DFT results

When orthorhombic BaO$_{4}$H$_{2}$ [Pccn] is calculated with r2SCAN, the electronic permittivity is 2.86, the lowest optical vibration at Γ is 30 cm⁻¹ and the highest vibration at Γ, with the longitudinal shift is 2659 cm⁻¹. When wurtz-stannite Li$_{2}$CdSiS$_{4}$ is calculated with r2SCAN, the electronic permittivity is 4.35, the lowest optical vibration at Γ is 52 cm⁻¹, the highest vibration at Γ, with the longitudinal shift is 565 cm⁻¹ and the mean frequency of the polar vibrations is 154 cm⁻¹. We ran r2SCAN on hexagonal KBaP [P-62m] and found that its electronic permittivity is 6.95, its lowest optical vibration at Γ is 49 cm⁻¹, its highest vibration at Γ, with the longitudinal shift is 251 cm⁻¹ and its mean frequency of the polar vibrations is 64 cm⁻¹. We ran r2SCAN on MoPo3O9 [R-3] and found that its electronic permittivity is 6.57. When CaV2O6 [I4/mmm] is calculated with r2SCAN, the electronic permittivity is 4.93, the lowest optical vibration is 64 cm⁻¹, the highest vibration at Γ, with the longitudinal shift is 1148 cm⁻¹, the largest principal refractive index is 2.39 and the largest principal Born charge of V is 6.77 e. We ran r2SCAN on monoclinic Li$_{3}$BN$_{2}$ [C2/c] and found that its electronic permittivity is 3.62. We ran r2SCAN on tetragonal CuInSi$_{2}$As$_{4}$ [I-4] and found that its electronic permittivity is 13.42. When orthorhombic Sr$_{2}$Ta$_{2}$O$_{7}$ [Cmc2$_{1}$] is calculated with r2SCAN, the electronic permittivity is 4.12, the lowest optical vibration at Γ is 22 cm⁻¹, the highest vibration at Γ, with the longitudinal shift is 879 cm⁻¹ and the mean frequency of the polar vibrations is 32 cm⁻¹. When orthorhombic CaLu$_{2}$O$_{4}$ [Pnma] is calculated with r2SCAN, the electronic permittivity is 4.00, the lowest optical vibration at Γ is 37 cm⁻¹ and the highest vibration at Γ, with the longitudinal shift is 667 cm⁻¹. When trigonal Be$_{7}$SiN$_{6}$ [P31m] is calculated with r2SCAN, the electronic permittivity is 4.38, the lowest optical vibration is 160 cm⁻¹, the highest vibration at Γ, with the longitudinal shift is 1125 cm⁻¹ and the width of negative permittivity between 770 and 1250 cm⁻¹ is 133 cm⁻¹. We ran r2SCAN on BiPaO4 [R-3m] and found that its electronic permittivity is 6.19, its lowest optical vibration is 51 cm⁻¹ and its highest vibration at Γ, with the longitudinal shift is 592 cm⁻¹. We ran r2SCAN on orthorhombic MgZnO$_{2}$ [Pna2$_{1}$] and found that its electronic permittivity is 3.38, its lowest optical vibration at Γ is 108 cm⁻¹ and its highest vibration at Γ, with the longitudinal shift is 671 cm⁻¹. When tetragonal LuOI [P4/nmm] is calculated with r2SCAN, the electronic permittivity is 4.61. Experimentally, Ba0.5Sr0.5TiO3 (alloy, Pm-3m) has an electronic permittivity of 5.43 (298 K, square of refractive index, film deposited at 25% OMR, refractive index squared). When orthorhombic BaSrTi$_{2}$O$_{6}$ [Pmm2] is calculated with r2SCAN, the electronic permittivity is 5.40, the lowest optical vibration at Γ is 95 cm⁻¹, the highest vibration at Γ, with the longitudinal shift is 779 cm⁻¹ and the mean frequency of the polar vibrations is 123 cm⁻¹. We ran HSE06 on monoclinic Rb$_{2}$TeO$_{3}$ [C2/m] and found that its electronic permittivity is 2.53, its lowest optical vibration at Γ is -46 cm⁻¹ and its highest vibration at Γ, with the longitudinal shift is 797 cm⁻¹. When CsMoO2F3 [Imma] is calculated with HSE06, the electronic permittivity is 2.32, the lowest optical vibration at Γ is -24 cm⁻¹ and the highest vibration at Γ, with the longitudinal shift is 1055 cm⁻¹.